Computed values

## LaAuO3 (No. 57)
r2SCAN results
electron density of states mass: 11 m_e
effective density of conduction states at 300 K: 9.1e+20 per cm³
distance to the next conduction band: 0.00 eV
hole mass: 1.9 m_e
hole density of states mass: 5.1 m_e
effective density of valence states at 300 K: 2.9e+20 per cm³

## RbNaTiO3 (No. 15)
r2SCAN results
electron density of states mass: 2.6 m_e
effective density of conduction states at 300 K: 1e+20 per cm³
distance to the next conduction band: 0.61 eV
hole mass: 3.4 m_e
hole density of states mass: 5.7 m_e
effective density of valence states at 300 K: 3.4e+20 per cm³

## BiCuZrS4 (No. 74)
r2SCAN results
electron density of states mass: 0.39 m_e
effective density of conduction states at 300 K: 6.2e+18 per cm³
distance to the next conduction band: 0.78 eV
hole mass: 0.63 m_e
hole density of states mass: 1.1 m_e
effective density of valence states at 300 K: 2.9e+19 per cm³

## Mg(HSeO3)2·4H2O (No. 15)
r²SCAN+rVV10 results
electron density of states mass: 6.2 m_e
effective density of conduction states at 300 K: 3.8e+20 per cm³
distance to the next conduction band: 0.04 eV
hole mass: 37 m_e
hole density of states mass: 27 m_e
effective density of valence states at 300 K: 3.6e+21 per cm³

## Cs2SnGe3O9 (No. 176)
r2SCAN results
electron density of states mass: 0.39 m_e
effective density of conduction states at 300 K: 6e+18 per cm³
distance to the next conduction band: 1.81 eV
hole mass: 4.0 m_e
hole density of states mass: 7.7 m_e
effective density of valence states at 300 K: 5.4e+20 per cm³

## Fr4USe4 (No. 121)
r²SCAN+rVV10 results
electron density of states mass: 15 m_e
effective density of conduction states at 300 K: 1.4e+21 per cm³
distance to the next conduction band of its spin: 0.12 eV
distance to the conduction bottom of the other spin: 0.90 eV
hole mass: 28 m_e
hole density of states mass: 15 m_e

## C18H15N3O (No. 4)
r²SCAN+rVV10 results
electron density of states mass: 5.3 m_e
effective density of conduction states at 300 K: 3.1e+20 per cm³
distance to the next conduction band: 0.08 eV
hole mass: 18 m_e
hole density of states mass: 8.1 m_e
effective density of valence states at 300 K: 5.8e+20 per cm³

## Ba2ZnSnS5 (No. 36)
r²SCAN+rVV10 results
electron density of states mass: 0.34 m_e
effective density of conduction states at 300 K: 4.9e+18 per cm³
distance to the next conduction band: 0.44 eV
hole mass: 1.1 m_e
hole density of states mass: 1.2 m_e
effective density of valence states at 300 K: 3.2e+19 per cm³

## Na2NpN3 (No. 12)
r2SCAN results
electron density of states mass: 11 m_e
effective density of conduction states at 300 K: 9.7e+20 per cm³
distance to the next conduction band: 0.03 eV
hole mass: 1.7 m_e
hole density of states mass: 2.8 m_e
effective density of valence states at 300 K: 1.2e+20 per cm³

## SrBiAuTe3 (No. 11)
r²SCAN+rVV10 results
electron density of states mass: 0.67 m_e
effective density of conduction states at 300 K: 1.4e+19 per cm³
distance to the next conduction band: 0.22 eV
hole mass: 0.69 m_e
hole density of states mass: 2.1 m_e
effective density of valence states at 300 K: 7.5e+19 per cm³

## K2Pu2SnS6 (No. 12)
r²SCAN+rVV10 results
electron density of states mass: 0.73 m_e
effective density of conduction states at 300 K: 1.6e+19 per cm³
distance to the next conduction band of its spin: 0.59 eV
distance to the conduction bottom of the other spin: 0.27 eV
hole mass: 3.6 m_e
hole density of states mass: 3.8 m_e

## Sc3MoO7 (No. 20)
r²SCAN+U results
electron density of states mass: 0.77 m_e
effective density of conduction states at 300 K: 1.7e+19 per cm³
distance to the next conduction band of its spin: 0.45 eV
distance to the conduction bottom of the other spin: 0.50 eV
hole mass: 2.0 m_e
hole density of states mass: 1.2 m_e

## CrO3 (chromium trioxide) (No. 14)
r²SCAN+rVV10 results
electron density of states mass: 3.7 m_e
effective density of conduction states at 300 K: 1.8e+20 per cm³
distance to the next conduction band: 0.00 eV
hole mass: 15 m_e
hole density of states mass: 22 m_e
effective density of valence states at 300 K: 2.6e+21 per cm³

## C4H10N2O2 (No. 62)
r²SCAN+rVV10 results
electron density of states mass: 2.4 m_e
effective density of conduction states at 300 K: 9e+19 per cm³
distance to the next conduction band: 0.02 eV
hole mass: 4.2 m_e
hole density of states mass: 6.0 m_e
effective density of valence states at 300 K: 3.7e+20 per cm³

## SrZnB2O5 (No. 5)
r2SCAN results
electron density of states mass: 0.51 m_e
effective density of conduction states at 300 K: 9.2e+18 per cm³
distance to the next conduction band: 1.90 eV
hole mass: 3.4 m_e
hole density of states mass: 7.0 m_e
effective density of valence states at 300 K: 4.7e+20 per cm³

## K2HgUI6 (No. 146)
r²SCAN+U results
electron density of states mass: 10 m_e
effective density of conduction states at 300 K: 8.5e+20 per cm³
distance to the next conduction band of its spin: 0.00 eV
distance to the conduction bottom of the other spin: 1.13 eV
hole mass: 1.4 m_e
hole density of states mass: 0.86 m_e